Computed values

Formula & Symmetry & Functional & Remark & Result \\
\hline
C$_{15}$H$_{13}$ClN$_2$O$_2$S & P-1, triclinic & r²SCAN+rVV10 & - & calculated smallest direct band-gap energy E$_g$,dir 2.50 eV \\
bismuth ruthenium iron oxide Bi$_2$RuFeO$_6$ & R-3m, rhombohedral & MACE-MPA-0 (machine-learned potential) & without LO-TO splitting & maximum zone-center phonon frequency (no LO-TO splitting) 551 cm-1 \\
amorphous (Nb$_2$O$_5$)$_{0.71}$(Bi$_2$O$_3$)$_{0.29}$ & - & r²SCAN+rVV10 & a learned potential made the glass & constant-volume specific heat (harmonic approximation, 500 K) 0.441 J/(g K); constant-volume specific heat (harmonic approximation, 600 K) 0.455 J/(g K) \\
PbHg$_4$CdZn$_3$Sn$_3$O$_{16}$ (001) surface & P2, monoclinic & DFT-r2SCAN & - & E$_{surf}$ 0.76 J/m2 \\